Computed values

Q: What does r²SCAN give for Sc₄Bi₃Te (Cmmm)?
A: The resistivity at 300 K (a) is 26 μΩ cm, the resistivity at 300 K (b) is 24 μΩ cm and the resistivity at 300 K (c) is 26 μΩ cm.

Q: What does r²SCAN give for MgZn2-type ZrRu₂?
A: The resistivity at 300 K (a) is 140 μΩ cm and the resistivity at 300 K (c) is 89 μΩ cm.

Q: What does r²SCAN give for Y₃MgRh₃Zn₂ (Amm2)?
A: The resistivity at 300 K (a) is 32 μΩ cm, the resistivity at 300 K (b) is 40 μΩ cm and the resistivity at 300 K (c) is 36 μΩ cm.

Task: estimate the r²SCAN result for HfCuSiAs (P4/nmm).
Answer: resistivity at 300 K (a) 12 μΩ cm and resistivity at 300 K (c) 51 μΩ cm

Task: estimate the r²SCAN result for CaRu2As2 (I4/mmm).
Answer: resistivity at 300 K (a) 28 μΩ cm and resistivity at 300 K (c) 16 μΩ cm

As measured, Zr (P63/mmc) has a resistivity of 41.7 μΩ cm (273 K). As measured, Zr (hcp, P63/mmc) has a resistivity of 40 μΩ cm (293 K).
Task: estimate the r²SCAN result for omega-phase Zr.
Answer: resistivity at 300 K (a) 42 μΩ cm and resistivity at 300 K (c) 39 μΩ cm

Task: estimate the r²SCAN result for Mg₂PdIn (P4/mmm).
Answer: resistivity at 300 K (a) 5.8 μΩ cm and resistivity at 300 K (c) 7.2 μΩ cm

Q: What does r²SCAN give for Ca₃Ag₂Al₇ (R3̄m)?
A: The resistivity at 300 K (a) is 14 μΩ cm and the resistivity at 300 K (c) is 30 μΩ cm.

Task: estimate the GGA-PBEsol result for YMn₆Ge₆ (P6/mmm).
Answer: resistivity at 300 K (a) 61 μΩ cm and resistivity at 300 K (c) 100 μΩ cm

Q: What does r²SCAN give for Sc₃NiZn₂ (P4/mmm)?
A: The resistivity at 300 K (a) is 24 μΩ cm and the resistivity at 300 K (c) is 33 μΩ cm.

Task: estimate the r²SCAN result for Pt₅PbSi (P4/mmm).
Answer: resistivity at 300 K (a) 25 μΩ cm and resistivity at 300 K (c) 19 μΩ cm

Experiment gives Zn (P63/mmc) a resistivity of 5.9 μΩ cm (hexagonal, single crystal, in the basal plane, 298 K) and a resistivity of 6 μΩ cm (along c, heading says room temperature, text says near 0 C).
Q: What does r²SCAN give for hexagonal close-packed Zn?
A: The resistivity at 300 K (a) is 6.1 μΩ cm and the resistivity at 300 K (c) is 6.8 μΩ cm.

Q: What does r²SCAN give for Zr₅AlSn₃ (P6₃/mcm)?
A: The resistivity at 300 K (a) is 140 μΩ cm and the resistivity at 300 K (c) is 34 μΩ cm.

Task: estimate the PBEsol + spin-orbit coupling result for CaIrSn₂ (Cmcm).
Answer: resistivity at 300 K (a) 19 μΩ cm, resistivity at 300 K (b) 41 μΩ cm and resistivity at 300 K (c) 32 μΩ cm

Q: What does r²SCAN give for YNiB₄ (I4/mmm)?
A: The resistivity at 300 K (a) is 35 μΩ cm and the resistivity at 300 K (c) is 30 μΩ cm.

Task: estimate the r²SCAN result for NdCoAl₄ (Pmma).
Answer: resistivity at 300 K (a) 66 μΩ cm, resistivity at 300 K (b) 71 μΩ cm and resistivity at 300 K (c) 59 μΩ cm